First-principles data

* Pb₃TiO₅ [P2₁, monoclinic], substitutional indium impurity at the titanium site (In(Ti)): the study of a defect (r2SCAN, along one configuration coordinate) full width at half maximum of the defect emission at 300 K 0.56 eV, defect Huang-Rhys factor S 15.8